Computed values

Formula	Space group	System	Method	Result
Co2NiAl3	P4/mmm	neutral N interstitial, 24-atom cell	DFT (LDA)	density of states N(E) averaged over approximately EF ± 0.4 eV 0.477 states/eV per atom
Y4Ir3Au	P4/mmm	-	OFR2	density of states N(E) averaged over approximately EF ± 0.4 eV 0.470 states/eV per atom
Sn4BiTe5	I4/m	I substituting for Te (next to 1 Bi and 5 Sn), 1 in 15	DFT-PBEsol	density of states N(E) averaged over approximately EF ± 0.4 eV 0.432 states/eV per atom
Ti3N2O	No. 12	using the Ti3C2O cell parameters	DFT (LDA)	density of states N(E) averaged over approximately EF ± 0.4 eV 0.467 states/eV per atom
Ca4Ir2Pt2C3N	Fmmm	on the lattice of Sr4Ir2Pt2C3N	optB86b-vdW	density of states N(E) averaged over approximately EF ± 0.4 eV 0.374 states/eV per atom
ReSnTeS2Se	Cm	-	vdW-DF	density of states N(E) averaged over approximately EF ± 0.4 eV 0.404 states/eV per atom
Ti7NbN8	R-3m	Bi substituting for Ti (site 1 of 4), 3.57% Bi	DFT-PBEsol	density of states N(E) averaged over approximately EF ± 0.4 eV 0.414 states/eV per atom
Zr5TiN6	No. 187	-	DFT-PBEsol	density of states N(E) averaged over approximately EF ± 0.4 eV 0.292 states/eV per atom
Y3Mn2Ni7	No. 12	Re substituting for Mn, site fraction 1/6	DFT-HSE06	density of states N(E) averaged over approximately EF ± 0.4 eV 0.409 states/eV per atom; spin polarization near the Fermi level -20.42 %; total magnetic moment per cell 24.15 Bohr magnetons; largest atomic spin magnetic moment 3.852 Bohr magnetons
AgPd	No. 129	SL with (m, n) = (4, 4)	r2SCAN+rVV10	density of states N(E) averaged over approximately EF ± 0.4 eV 0.839 states/eV per atom
HfCoSi	No. 62	Ag substituting for Hf, site fraction 1/8	r2SCAN+SOC	density of states N(E) averaged over approximately EF ± 0.4 eV 0.642 states/eV per atom
Cu3Au-type Ni3Sn	-	-	DFT-HSE06	density of states N(E) averaged over approximately EF ± 0.4 eV 0.477 states/eV per atom
YCo2Si	No. 63	-	DFT-PBEsol	density of states N(E) averaged over approximately EF ± 0.4 eV 0.751 states/eV per atom
Ba2ZrBiO6	No. 14	-	DFT (LDA)	density of states N(E) averaged over approximately EF ± 0.4 eV 0.199 states/eV per atom
ordered Zr0.75Ti0.25N	No. 2	neutral Zr monovacancy (site 2 of 2), periodic cell with 32 atoms	DFT (LDA)	density of states N(E) averaged over approximately EF ± 0.4 eV 0.312 states/eV per atom
Hf3Ta2RuN6	No. 156	-	DFT-PBEsol	density of states N(E) averaged over approximately EF ± 0.4 eV 0.336 states/eV per atom
TaSiTe	No. 129	-	vdW-DF-C09	density of states N(E) averaged over approximately EF ± 0.4 eV 0.435 states/eV per atom
Zr3Ge2	No. 127	neutral Zr monovacancy (6-fold site), periodic cell with 30 atoms	DFT-PBEsol	density of states N(E) averaged over approximately EF ± 0.4 eV 0.712 states/eV per atom
ordered PdTe0.5Se1.5	No. 7	(010) biaxial strain, ε = +0.75%	EV93	density of states N(E) averaged over approximately EF ± 0.4 eV 0.581 states/eV per atom
hexagonal pentaniobium trisilicide	-	Mn substituting for Si, site fraction 1/12	r2SCAN+rVV10	density of states N(E) averaged over approximately EF ± 0.4 eV 0.663 states/eV per atom
VTeSe4	C2/m	Po substituting for Te, 1 in 6	rVV10	density of states N(E) averaged over approximately EF ± 0.4 eV 0.509 states/eV per atom; spin polarization near the Fermi level 68.28 %; total magnetic moment per cell 6.403 Bohr magnetons; largest atomic spin magnetic moment 1.343 Bohr magnetons
ordered SnS0.5Te1.5	No. 164	-	DFT (LDA)	density of states N(E) averaged over approximately EF ± 0.4 eV 0.533 states/eV per atom
TaMnPt2	No. 123	-	EV93	density of states N(E) averaged over approximately EF ± 0.4 eV 0.402 states/eV per atom; spin polarization near the Fermi level -58.89 %; largest atomic spin magnetic moment 2.741 Bohr magnetons
La2Cu2O5	Pbam	Ba substituting for La, 1 in 8	DFT-PBEsol	density of states N(E) averaged over approximately EF ± 0.4 eV 0.239 states/eV per atom
TiCoNiAl	No. 129	-	DFT-HSE06	density of states N(E) averaged over approximately EF ± 0.4 eV 0.521 states/eV per atom
Hf2WTiO8	No. 5	-	DFT-PBEsol	density of states N(E) averaged over approximately EF ± 0.4 eV 0.442 states/eV per atom; spin polarization near the Fermi level 49.87 %; largest atomic spin magnetic moment 0.638 Bohr magnetons
W3VS7Te	P1	Sb substituting for W (next to 6 S), 1 in 6	HSE06+D3(BJ)	density of states N(E) averaged over approximately EF ± 0.4 eV 0.150 states/eV per atom
WIrRh3Ni3	No. 115	-	r2SCAN+rVV10	density of states N(E) averaged over approximately EF ± 0.4 eV 1.025 states/eV per atom; spin polarization near the Fermi level -21.76 %; largest atomic spin magnetic moment 0.706 Bohr magnetons
Hg4LaZn	No. 51	-	DFT-HSE06	density of states N(E) averaged over approximately EF ± 0.4 eV 0.307 states/eV per atom
TiNb3MoNi	No. 139	-	DFT-r2SCAN	density of states N(E) averaged over approximately EF ± 0.4 eV 0.923 states/eV per atom
RuNi4Al5	No. 83	neutral Al monovacancy (8-fold site), periodic cell with 30 atoms	DFT-PBEsol	density of states N(E) averaged over approximately EF ± 0.4 eV 0.470 states/eV per atom
Cu4ZnCdAl2Te8	No. 38	(001) biaxial strain, ε = -1%	DFT-r2SCAN	density of states N(E) averaged over approximately EF ± 0.4 eV 0.443 states/eV per atom; strain energy per atom 0.727 meV atom⁻¹; half-trace of the in-plane stress tensor (compression negative) -0.538 GPa